Crystal & Symmetry & Method & Result \\
\hline
CaAl4S7 & Pmn21 & r2SCAN shifted to the HSE06 gap & refractive index at long wavelengths 2.07; electronic permittivity 4.28; refractive index at 589 nm 2.13; birefringence at long wavelengths 0.030; birefringence at 589 nm 0.034; Abbe number 24 \\
Ra2Sn & Fm-3m & r2SCAN shifted to the HSE06 gap & refractive index at long wavelengths 3.45; electronic permittivity 11.9; refractive index at 589 nm 4.00; onset of direct absorption at 1 per μm 0.58 eV; calculated onset above band gap 0.35 eV; onset of direct absorption at 10 per μm 1.50 eV \\
PbTi2O5 & Pmmn & r2SCAN shifted to the HSE06 gap & refractive index at long wavelengths 2.16; electronic permittivity 4.68; refractive index at 589 nm 2.23; birefringence at long wavelengths 0.135; birefringence at 589 nm 0.145; Abbe number 26 \\
LiMg(SO4)F & P-1 & r2SCAN shifted to the HSE06 gap & refractive index at long wavelengths 1.53; electronic permittivity 2.35; refractive index at 589 nm 1.54; birefringence at long wavelengths 0.014; birefringence at 589 nm 0.015; Abbe number 94 \\